monoclinic Ca$_2$AgCuS$_4$ (space group #12) by PBEsol+DMFT => Sommerfeld coefficient γ 0.672 mJ/(mol K²)
hexagonal TmMn$_6$Ge$_6$ (space group #191) by r2SCAN meta-GGA => E above hull 11 meV atom⁻¹, density of states at the Fermi energy 0.24 per eV per atom, γ$_{band}$ 7.4 mJ/(mol K²), ρ$_{calc}$ 8.28 g cm⁻³, total mag. moment w/o 4f contribution 0.00 μB per formula unit
Z-phase TaCrN, (001)-plane biaxial strain: +1.5%, cell clamped out of plane by PBEsol+DMFT => Sommerfeld coefficient γ 2.928 mJ/(mol K²)
ZrTiFe2 (space group P4/mmm) by r2SCAN meta-GGA => E above hull 118 meV atom⁻¹, atomization energy per atom 5.00 eV atom⁻¹, density of states at the Fermi energy 0.69 per eV per atom, γ$_{band}$ 6.52 mJ/(mol K²), ρ$_{calc}$ 6.86 g cm⁻³
FeCoAlB2 (space group Amm2) by r2SCAN meta-GGA => E above hull 53 meV atom⁻¹, atomization energy per atom 5.34 eV atom⁻¹, density of states at the Fermi energy 0.43 per eV per atom, γ$_{band}$ 5.00 mJ/(mol K²), ρ$_{calc}$ 6.06 g cm⁻³
a-Al$_{31.8}$B$_{4.1}$Li$_{2.9}$Si$_2$O$_{59.3}$ by r2SCAN+rVV10 (remark: a learned potential made the glass) => S$_{vib}$ at room temperature 1.58 k_B per atom, zero point energy E$_{ZP}$ 95.3 meV atom⁻¹
orthorhombic Ba$_2$Ag$_3$P$_4$ (space group #72) by r2SCAN meta-GGA => E above hull 27 meV atom⁻¹, atomization energy per atom 3.55 eV atom⁻¹, density of states at the Fermi energy 0.26 per eV per atom, γ$_{band}$ 5.49 mJ/(mol K²), ρ$_{calc}$ 5.80 g cm⁻³
tetragonal Ti$_2$Nb$_2$Ir (space group #139) by r2SCAN meta-GGA => E above hull 47 meV atom⁻¹, atomization energy per atom 6.30 eV atom⁻¹, density of states at the Fermi energy 0.80 per eV per atom, γ$_{band}$ 9.45 mJ/(mol K²), ρ$_{calc}$ 9.66 g cm⁻³, spin-orbit-corrected formation energy per atom -0.428 eV atom⁻¹
La2Cu3AgGa4 (space group P-4m2) by r2SCAN meta-GGA => E above hull 32 meV atom⁻¹, atomization energy per atom 3.84 eV atom⁻¹, density of states at the Fermi energy 0.60 per eV per atom, γ$_{band}$ 14.2 mJ/(mol K²), ρ$_{calc}$ 7.48 g cm⁻³
tetragonal SrMnIrP$_2$ (space group #119) by PBEsol+DMFT => Sommerfeld coefficient γ 8.905 mJ/(mol K²)
monoclinic CaNb$_3$O$_8$ (space group #8) by r2SCAN meta-GGA => E above hull 97 meV atom⁻¹, atomization energy per atom 6.62 eV atom⁻¹, density of states at the Fermi energy 0.09 per eV per atom, γ$_{band}$ 2.4 mJ/(mol K²), ρ$_{calc}$ 4.30 g cm⁻³
BiSb11 (space group Cm) by r2SCAN+rVV10 => E above hull 5 meV atom⁻¹, atomization energy per atom 2.77 eV atom⁻¹, density of states at the Fermi energy 0.04 per eV per atom, γ$_{band}$ 1.1 mJ/(mol K²), ρ$_{calc}$ 6.88 g cm⁻³, spin-orbit-corrected formation energy per atom 0.007 eV atom⁻¹